Crystal & Space group & Method & Remark & Result \\
\hline
manganese selenide Mn3Se4 & Fd-3m, no. 227 & HSE06 & not the ground state & unit cell volume 1285 Å³; number of atoms in the cell 56; volume per atom 22.95 Å³ \\
iron indium plutonium oxide FeIn2PuO8 & Cmmm, no. 65 & r2SCAN+U & - & conventional cell volume 303.6 Å³; number of atoms in the cell 24 \\
AuPuBr6 & C2/m & r2SCAN+rVV10 & - & unit cell volume 502.2 Å³; number of atoms in the cell 16 \\
tungsten molybdenum oxide W3MoO12 & P4/mmm, no. 123 & LAK & - & unit cell volume 222.8 Å³; number of formula units Z 1; volume per atom 13.92 Å³ \\
AsNiP & Cc, no. 9 & r2SCAN & - & cell volume (12 atoms) 194.3 Å³ \\
potassium lead chloride K2PbCl6 & P21/c, no. 14 & r2SCAN & - & conventional cell volume (Z = 2) 535.9 Å³ \\
tantalum tungsten germanide Ta2WGe6 & C222, no. 21 & HSE06 & - & unit cell volume 281.2 Å³; number of atoms in the cell 18; volume per atom 15.62 Å³ \\
lanthanum nickel germanide La12Ni6Ge & Im-3, no. 204 & r2SCAN & - & unit cell volume (Z = 2) 1045 Å³ \\
Mo2C & P-3m1 & HSE03 & - & conventional cell volume 36.83 Å³; number of atoms in the cell 3 \\
Hf-Ir-Al compound HfIrAl & F-43m, no. 216 & PBEsol & - & volume of the conventional unit cell (12 atoms) 229.0 Å³; volume per atom 19.08 Å³ \\
C2SiTa & P63mc, no. 186 & SevenNet-l3i5 (machine-learned potential) & - & cell volume V (8 atoms) 99.59 Å³ \\
scandium lead niobium oxide ScPb2NbO6 & P4/mmm, no. 123 & r2SCAN & - & unit cell volume (10 atoms) 134.9 Å³; volume per atom 13.49 Å³ \\